Calculated properties

* Na2PuO2Cl4 [C2/m]: r2SCAN shifted to the HSE06 gap photon energy hν at the 1 per micron onset of direct absorption 2.99 eV, calculated blueshift of the absorption onset from the bandgap 0.16 eV, photon energy hν at the 10 per micron onset of direct absorption 3.65 eV, direct absorption coefficient at 589 nm 0.00 per μm, ideal PCE at 0.5 μm absorber thickness (direct transitions only) 3.9 %
* Ag2TlInI4 [P2/m, #10]: MACE-MPA-0 (machine-learned potential) (remark: without LO-TO splitting) maximum zone-center phonon frequency (no LO-TO splitting) 91 cm^-1
* amorphous Hf42Ti31Ta27 oxide: r2SCAN+rVV10 (remark: a learned potential made the glass) average Z*(Hf) 5.24 e, average Z*(O) -2.52 e, average Z*(Ta) 6.13 e, average Z*(Ti) 4.86 e
* YbPdIn2 [Cmcm, #63], dilute As solute: DFT-r2SCAN (remark: it replaces In; with a chemical potential of -0.42 eV for the replaced atom) solution energy E_sol (elemental solute reference) -0.39 eV
* RbAuUSeS2 [Cmcm, #63]: r2SCAN+rVV10 heat of formation -1.31 eV per atom
* MgSc2Au4In, (11-20) film, ≈12-Å-thick layer, film plane {110} in the underlying cubic frame: optB88-vdW D(E) averaged from about 0.2 eV below to about 0.2 eV above E_F 0.550 states/eV per atom
* Ag6Au5 [C2/m, #12]: DFT-r2SCAN average atomic basin volume of silver from Bader analysis 17.0 Å³, average atomic basin volume of gold from Bader analysis 19.3 Å³
* CsCl-type ThBi: DFT-HSE06 C44 31.39 GPa, Poisson's ratio (Voigt–Reuss–Hill average) 0.337, polycrystalline longitudinal elastic wave velocity v_l 3.143 km/s, speed of sound (shear waves, polycrystal) 1.560 km/s, Debye temperature from elastic constants 167.4 K
* Ag2InGaO4 [P-6m2]: DFT-r2SCAN volume per atom 13.3 Å³/atom
* V5Ge3 [P6_3/mcm, #193], (10-11) surface, outermost layer a half layer of V, subsurface Ge, V, VGe, V, Ge, 2 V and Ge: DFT-r2SCAN m_loc of the uppermost V sites 1.29 μ_B
* Cu12Zn3Sn [P4/mmm, #123], pressurized to 16 GPa: MVS (remark: doubtful: the run may have ended in a false, metastable or unconverged electronic or spin state) D(E) averaged from about 0.4 eV below to about 0.4 eV above E_F 0.253 states/eV per atom
* NiMn2Se4 [C2/m, #12]: DFT-r2SCAN stiffness matrix element C46 -0.7 GPa
* AuInS2 [Pccm, #49]: r2SCAN+rVV10 energy above hull (E_hull) 34 meV per atom, cohesive energy of the solid 3.63 eV per atom, density 6.56 g/cc, ΔE_f with SOC -0.463 eV per atom
* TaCo [Immm, #71]: DFT-HSE06 calculated bandgap 0.00 eV
* Ge4RuP4 [P1, #1], As substituting for P (As_{P}) (site 4 of 4), on 1 of 16 sublattice sites: DFT-HSE06 calculated maximum gap around the Fermi energy 1.899 eV, calculated occupied-unoccupied gap 1.899 eV
* Cs2BaP4O12 [I-4, #82]: DFT-r2SCAN shortest P–O bond length 1.48 Å, shortest Ba–O bond length 2.73 Å, shortest Cs–O bond length 3.06 Å